DFT results

We ran GGA-PBEsol on scheelite-type cesium pertechnetate and found that its cell volume V is 503.3 Å³ and its number of formula units Z is 4. We ran rev-vdW-DF2 on ScTaC (space group P3m1) and found that its cell volume V (Z = 1) is 45.12 Å³ and its volume per atom is 15.04 Å³. When BaLaZrN3 (space group P21/m) is calculated with r²SCAN, the cell volume V (12 atoms) is 212.0 Å³. We ran GGA-PBEsol on CdZnS2 (space group P-4m2) and found that its cell volume V is 87.48 Å³ and its number of formula units Z is 1. We ran GGA-PBEsol on SbGaNAs (space group Pmm2) and found that its cell volume V is 76.34 Å³, its number of atoms in the cell is 4 and its volume per atom is 19.09 Å³. When MnCoTi2O6 (space group R3) is calculated with PET-OMat-S (machine-learned potential) (remark: not the ground state), the cell volume V (hexagonal axes, Z = 3) is 326.8 Å³ and the volume per atom is 10.89 Å³. We ran r²SCAN on MgCuP (space group P63mc) and found that its cell volume V (Z = 2) is 88.84 Å³. We ran rigid-ion Morse (force field) on zinc oxide (space group F-43m) and found that its cell volume V (8 atoms) is 93.25 Å³. We ran r²SCAN on LiGa4PbAs3 (space group P-43m) and found that its cell volume V is 209.5 Å³ and its number of formula units Z is 1. We ran WC on InAl2P3 (space group P3m1) and found that its cell volume V is 132.0 Å³, its number of atoms in the cell is 6 and its volume per atom is 22.00 Å³. We ran MACE-MPA-0 (machine-learned potential) on ZrW2TaC4 (space group C2/m) and found that its cell volume V (16 atoms) is 180.1 Å³ and its volume per atom is 11.26 Å³. We ran GGA-PBEsol on Ga2BiAlO6 (space group Cm) and found that its cell volume V is 238.0 Å³, its number of formula units Z is 2 and its volume per atom is 11.90 Å³.